HSE06 run on a-Sb0.15Te0.85 (remark: a learned potential made the glass) finished: calculated energy gap excluding band tails = 1.003 eV